LiGa2 (P4/nmm) by r²SCAN => volume of the unit cell (6 atoms) 107.0 Å³, volume per atom 17.84 Å³
Ba3N2 (P-3m1) by r²SCAN => volume of the unit cell (5 atoms) 153.1 Å³, volume per atom 30.62 Å³
In2PAs (P-4m2) by GFN1-xTB (tight binding) => volume of the unit cell 109.0 Å³, number of formula units Z 1
AgInSeS (I212121) by PET-OMat-S+D3(BJ) (machine-learned potential) => volume of the unit cell 414.0 Å³, number of atoms in the cell 16, volume per atom 25.87 Å³
AgCl (P63mc) by MACE-MPA-0+D3(BJ) (machine-learned potential) => volume of the unit cell (4 atoms) 107.0 Å³
monoclinic As2Te3 by r²SCAN+D4+SOC => volume of the unit cell 590.3 Å³, number of formula units Z 4
Ba3Ge2 (P43212) by PBE+D3(BJ) => volume of the unit cell (Z = 4) 696.1 Å³
InGa2AlS6 (R3) by PBEsol => volume of the unit cell (hexagonal axes) 559.7 Å³, number of formula units Z 3
MgV2O6 (C2/m) by HSE06 => volume of the unit cell 238.3 Å³, number of formula units Z 2, volume per atom 13.24 Å³
SnTiNb2S8 (C2) by BEEF-vdW => volume of the unit cell (Z = 2) 549.4 Å³
Ba3PO2N2H (Pnma) by r²SCAN => volume of the unit cell (Z = 4) 622.8 Å³
PbCdSSe (P4/mmm) by PBE => volume of the unit cell 101.9 Å³, number of formula units Z 1